Calculated properties

| Compound | Space group | Case | Theory | Remark | Result | experiment |
|---|---|---|---|---|---|---|
| Sr2Ni3Ge5 | Ibam | - | r2SCAN | - | hyperbolic bandwidth 0.00 eV; CIELAB chroma C*ab 8; lightness L* 73.9; a* value 3; CIELAB b* 7; minimum ħω_p over polarizations 3.34 eV | - |
| tetragonal AlSb | P42/mnm, no. 136 | - | r2SCAN | - | threshold energy for strong absorption (10 per micrometer) 2.450 eV; R at 589 nm 34.81 %; index of refraction n for 589 nm light 3.874; extinction coefficient κ (λ = 589 nm) 0.122; index of refraction n for 193 nm light 0.772; extinction coefficient κ (λ = 193 nm) 2.388 | AlSb (F-43m): refractive index 3.2 (optical region) |
| (111)-oriented low cordierite Al4Mg2O18Si5 surface | - | terminated by half a layer of O over O and Mg, from the bulk band edges | HSE06 | - | surface EA 2.10 eV | - |
| Ru(0001) on top of SrF2(111) | - | - | r2SCAN+rVV10 | this method failed a lab check: work of separation | ideal work of separation (W_sep) 0.544 J m-2 | - |
| Ca2Rh2Sn | Immm | - | r2SCAN | - | electric field gradient (EFG) Vzz at tin nuclei 21.2 ×10²¹ V/m²; EFG asymmetry parameter η at the Sn site 0.42 | - |
| (01-12)-oriented huntite-type B4CeO12Sc3 surface | - | terminated by half a layer of O over ScB, half a layer of O and O, from the bulk band edges | HSE06 | - | VBM depth below vacuum 5.87 eV | - |
| half-Heusler NiSnZr | F-43m, no. 216 | - | HSE06, with r2SCAN's spin-orbit correction | - | calculated photodiode Eg 0.58 eV | - |
| tetragonal Mg4Sr | I4/m, no. 87 | - | r2SCAN | - | magnitude of e²qQ/h at the Mg site 1.80 MHz; highest NQR transition frequency for Mg 0.504 MHz | - |
| (001)-oriented tetragonal Ba2HfO4 surface | I4/mmm, no. 139 | - | r2SCAN | - | VBM depth below vacuum 3.82 eV | - |
| monolayer antimonene on TiS2 | - | - | r2SCAN+rVV10 with HSE06 band edges | this method failed a lab check: a barrier's change between two contacts, against spectra | Ec − EF at the interface 1.64 eV; EF − Ev at the interface -0.169 eV | - |
| orthorhombic ordered Ba1.5Sr0.5Si | Pmc21, no. 26 | - | r2SCAN | - | ΔE(VB1–VB2) 0.13 eV | - |
| Sr2Mg2Pd | C2/c | - | r2SCAN | - | electric field gradient (EFG) Vzz at strontium nuclei 1.72 ×10²¹ V/m²; EFG asymmetry parameter η at the Sr site 0.68; magnitude of e²qQ/h at the Sr site 12.7 MHz; highest NQR transition frequency for Sr 2.04 MHz; electric field gradient (EFG) Vzz at magnesium nuclei 1.13 ×10²¹ V/m²; EFG asymmetry parameter η at the Mg site 0.59 | - |
| orthorhombic BSe3Y4 | Cmmm, no. 65 | - | r2SCAN+SOC | - | density of electronic states g(E) within roughly 0.4 eV on either side of the Fermi level 0.269 states/eV per atom | - |
| 2H-Ag | - | - | r2SCAN | - | √⟨u_c²⟩ of Ag at 298 K 0.097 Å; square root of the mean-square displacement (MSD) of Ag along an axis normal to c at 298 K 0.100 Å | - |
| triclinic CaMgO7P2 | P-1, no. 2 | O_i | r2SCAN with HSE06 band edges | - | zero-phonon line for electron capture in charge state -1 4.17 eV; Franck–Condon relaxation energy on electron trapping by the -1 charge state 2.31 eV; mean phonon energy Eph for capture of an electron by the -1 charge state 81 meV; lower-bound estimate of the Huang–Rhys parameter S for electron trapping in charge state -1 28.6; classical energy barrier to non-radiative electron capture by the defect in charge state -1 0.38 eV; vertical emission energy for radiative electron capture by the -1 state 1.87 eV | - |
| (100)-oriented tetragonal ordered Rb0.5Li0.5Cl surface | P4/nmm, no. 129 | 9.4 Å thin film | HSE12s | - | calculated lowest direct bandgap 6.252 eV | - |
| Chevrel-phase LaMo6S8 | - | - | r2SCAN | - | largest phonon frequency in the Brillouin zone 437 cm^-1; average phonon wavenumber 241 cm^-1; Debye temperature from the mean phonon frequency 461 K; widest gap in the phonon density of states 55 cm^-1; zero-point energy (ZPE) 44.7 meV per atom; gravimetric heat capacity at constant volume (298 K) 0.340 J/(g K) | - |
| orthorhombic CsHgTe | Immm, no. 71 | - | HSE06 | - | calculated band gap Eg 1.04 eV | - |
| orthorhombic MoNi2Rh | Pmm2, no. 25 | - | r2SCAN | - | cell volume per atom 12.5 Å3/atom | - |
| Sr-åkermanite (MgO7Si2Sr2) | P-421m, no. 113 | mobile electrons | r2SCAN with spin–orbit coupling | - | S at carrier concentration 1e+18 cm⁻³ and T = 900 K -537 μV K⁻¹; S at carrier concentration 1e+19 cm⁻³ and T = 900 K -341 μV K⁻¹; S at carrier concentration 1e+20 cm⁻³ and T = 900 K -159 μV K⁻¹ | - |
| ScCoRuSi | F-43m | - | r2SCAN | - | absorption cross section per unit volume of a small sphere in water from 400 to 700 nm 11 μm²/μm³; absorption cross section per unit volume of a small sphere in water from 700 to 1350 nm 3.4 μm²/μm³ | - |
| orthorhombic AuBiNa2 | Cmcm, no. 63 | p-type carriers | HSE06 with spin–orbit coupling | - | S at carrier concentration 1e+18 cm⁻³ and T = 300 K 450 μV K⁻¹; S at carrier concentration 1e+19 cm⁻³ and T = 300 K 257 μV K⁻¹; S at carrier concentration 1e+20 cm⁻³ and T = 300 K 98 μV K⁻¹; S at carrier concentration 1e+21 cm⁻³ and T = 300 K 55 μV K⁻¹ | - |
| monoclinic O12W2Y5 | C2/m, no. 12 | - | r2SCAN+U | - | energy above the ground-state hull 26 meV per atom; theoretical density 6.63 g/cm³ | - |
| Ga4As3P | P-43m | (110) surface, ending in Ga2AsP over Ga2As2, from the bulk band edges | HSE06 | - | surface EA 3.70 eV | - |
| rhombohedral AlC2Fe6Zn | R-3m, no. 166 | double counting: fixed, bands: r2scan, kelvin: 600 | r2SCAN+DMFT at 600 K with a fixed double counting | - | spectral weight on magnetic ions normalised to the total at the poorer edge of the DMFT energy gap, assigned 0 if there is no gap or a broad band sets it 0.00 % | - |
| monoclinic CaTe4ThTl2 | P2/m, no. 10 | - | r2SCAN+rVV10 | - | n-type DOS effective mass 2.0 m_0; effective density of states for electrons at room temperature 7e+19 cm^-3; energy separation between the two lowest conduction bands 0.55 eV; effective mass of holes 0.33 m_0; mdh* 0.33 m_0; effective density of states for holes at room temperature 4.9e+18 cm^-3 | - |
| tetragonal Ga2S2Te | I41md, no. 109 | As_S, 1 out of 12 | r2SCAN+D3(BJ)-ATM | doubtful | cell spin magnetic moment 0.333 μ_B; largest on-site spin moment 0.075 μ_B | - |
| orthorhombic Ca2S4Th | Cmmm, no. 65 | -1.5% [001] uniaxial strain | PBEsol | without LO-TO splitting | top zone-centre optical mode 282 cm^-1 | - |
| orthorhombic CoO8Pu2Zn | Cmmm, no. 65 | - | r2SCAN+U | - | cell volume per atom 12.2 Å3/atom | - |
| orthorhombic AsPrS | Pnma, no. 62 | p-type carriers | r2SCAN with spin–orbit coupling | The undoped crystal's own electrons and holes change the coefficient by 10 μV/K or more up to 10¹⁸ per cm³ at 300 K, up to 10¹⁹ at 600 K and up to 10²⁰ at 900 K, and the second set's often at heavier doping and lower temperature too. Those values, of which some even have their sign reversed, hang on the gap, and on giving electrons and holes the same relaxation time. r2SCAN usually makes a gap too narrow. In the DFT code and without spin-orbit coupling, HSE06 gives these bands a gap of 0.05 eV | peak thermoelectric power factor per relaxation time at room temperature 10 ×10¹⁰ W/(m K² s); peak thermoelectric power factor per relaxation time at 600 K 18 ×10¹⁰ W/(m K² s); peak thermoelectric power factor per relaxation time at 900 K 28 ×10¹⁰ W/(m K² s) | - |
| Ba3SrTa2O9 | P63/m | - | r2SCAN | - | 5p orbital population per Ba atom (occupied states) 5.9; normalized first moment of the occupied Ba 5p projected density of states about the VBM -10.68 eV; 5d orbital population per Ta atom (occupied states) 2.4; normalized first moment of the occupied Ta 5d projected density of states about the VBM -3.03 eV; 2p orbital population per O atom (occupied states) 5.1; normalized first moment of the occupied O 2p projected density of states about the VBM -1.66 eV | - |
| orthorhombic O4PbSiTl2 | Pmn21, no. 31 | - | r2SCAN+rVV10 | - | mean atoms-in-molecules (AIM) basin volume for Tl 29.8 Å^3; mean atoms-in-molecules (AIM) basin volume for Pb 23.1 Å^3; mean atoms-in-molecules (AIM) basin volume for Si 2.9 Å^3; mean atoms-in-molecules (AIM) basin volume for O 15.6 Å^3 | - |